DFT results

* Nb3P (niobium phosphide) in P4_2/n, tetragonal: DFT (PBEsol) resistivity at 300 K (a) 140 μΩ cm, resistivity at 300 K (c) 160 μΩ cm
* intermetallic MnPt2 in I4_1/amd, tetragonal: DFT (PBEsol) resistivity at 300 K (a) 15 μΩ cm, resistivity at 300 K (c) 46 μΩ cm